{"formula": "ScHf3N4", "sg": "Pm-3m", "xc": "HSE06 hybrid DFT", "density of states within about 0.4 eV of the Fermi level [states/eV per atom]": 0.226}
{"formula": "IrRh2Pt12", "sg": "I4/m", "xc": "rSCAN", "density of states within about 0.4 eV of the Fermi level [states/eV per atom]": 1.493}
{"formula": "defect pyrochlore PbSnO3", "xc": "r2SCAN meta-GGA", "density of states within about 0.4 eV of the Fermi level [states/eV per atom]": 0.652}
{"formula": "Ba2AuN2", "sg": "P-1", "case": "neutral Ba vacancy, 30-atom cell", "xc": "rev-vdW-DF2", "density of states within about 0.4 eV of the Fermi level [states/eV per atom]": 0.576}
{"formula": "HfZrTi2Pd2", "sg": "P4mm", "xc": "r2SCAN meta-GGA", "density of states within about 0.4 eV of the Fermi level [states/eV per atom]": 0.705, "energy relative to the I4/mmm order with 100% unlike pairs [meV/atom]": -4.416}
{"formula": "TaTi3O8", "sg": "R-3", "xc": "r2SCAN meta-GGA", "density of states within about 0.4 eV of the Fermi level [states/eV per atom]": 0.417, "spin polarisation near the Fermi level [%]": 67.75, "shear modulus (Hill average) [GPa]": 89.48, "Young's modulus (Hill average) [GPa]": 240.9, "elastic constant C11 [GPa]": 408.8, "elastic constant C12 [GPa]": 209.4}
{"formula": "ordered Mn3Al0.5Ga0.5", "sg": "P4/mmm", "xc": "WC", "density of states within about 0.4 eV of the Fermi level [states/eV per atom]": 1.333, "spin polarisation near the Fermi level [%]": 15.65, "largest spin moment on one atom [μB]": 0.985}
{"formula": "damiaoite (PtIn2)", "case": "substitutional W on the Pt site, 1-in-8 replacement", "xc": "optB88-vdW", "density of states within about 0.4 eV of the Fermi level [states/eV per atom]": 0.452}